First-principles data

Formula & Space group & Theory & Result \\
\hline
WYN₃ & Pmc2₁ & HSE06 & unit cell volume 128.2 Å³; number of atoms in the cell 10 \\
Zn₂SnCdO₄ & Imm2 & MACE-MPA-0 (machine-learned potential) & unit cell volume (Z = 2) 279.4 Å³; volume per atom 17.47 Å³ \\